DFT results

Crystal, Space group, Theory, Remark, Result
intermetallic Fe3Co5, Cmmm, DFT (r2SCAN), -, magnetic moment per formula unit 18.23 μB
MgMn2Fe2(PO4)4, P1, r2SCAN+U, -, net magnetic moment per formula unit 0.00 μB
intermetallic CoAg, R-3m, WC, another spin order may be lower, magnetic moment per formula unit 1.78 μB
copper phosphide (CuP2), P2_1/c, r2SCAN+rVV10, -, net magnetic moment 0.00 μB/formula unit
GeOsSe, Pmn21, r2SCAN+rVV10, -, total magnetic moment per formula unit 0.00 μB
barium tin arsenide (BaSn2As2), P4_2mc, r2SCAN+rVV10, -, total magnetic moment 0.00 μB/formula unit
potassium palladium selenide (K2PdSe2), Cmc2_1, r2SCAN+rVV10, -, net magnetic moment 0.00 μB per formula unit
strontium magnesium rhenium oxide (Sr4MgRe2O12), R-3m, DFT (r2SCAN), -, total magnetic moment 0.00 μB/formula unit
intermetallic NiPt6Ga, P4/mmm, DFT (PBE), -, net magnetic moment 0.00 μB per formula unit
intermetallic MnPt5Zn4, P4/mmm, hybrid DFT (HSE06), other calculations of this phase find no net moment, total spin moment 4.73 μB per formula unit
intermetallic CaMg3Cd2Bi4, P2/m, r2SCAN+rVV10, -, total spin moment 0.00 μB per formula unit
Zn2Au3TaO6, C2/m, DFT (r2SCAN), -, net moment 0.00 μB per formula unit
PbFe2SnO6, R3, PW91, -, magnetic moment 0.00 μB/formula unit
iron silicide (FeSi2), P6/mmm, r2SCAN+rVV10, another spin order may be lower, net magnetic moment 2.82 μB/formula unit
K2Ni2Si2O7, P-31m, PBE+U, -, magnetic moment 0.00 μB/formula unit
vanadium tungsten oxide (V6WO12), R-3, DFT (r2SCAN), other calculations of this phase find no net moment, net moment per formula unit 12.00 μB
lutetium cobalt phosphide (LuCo5P3), Pnma, DFT (r2SCAN), the magnetic order is undecided, magnetic moment per formula unit 1.0 μB
hafnium zirconium carbide (HfZr5C6), C2/m, revTPSS, -, magnetic moment 0.00 μB/formula unit
Ba3Fe2Sc2GePO5, I4mm, DFT (r2SCAN), -, net moment per formula unit 0.00 μB
HfFeAs, Pnma, DFT (r2SCAN), -, total magnetic moment per formula unit 0.00 μB
cesium potassium uranium oxide (Cs2K8U5O20), I4/mmm, r2SCAN+rVV10, -, total spin moment per formula unit 0.00 μB
rubidium nickel tin fluoride (Rb2NiSnF6), Fm-3m, r2SCAN+U, -, net magnetic moment 0.00 μB/formula unit
BaB4O7, Pmn2_1, DFT (r2SCAN), -, magnetic moment 0.00 μB/formula unit
Ra2VO2N2H, Pnma, r2SCAN+D4, -, net magnetic moment 0.00 μB per formula unit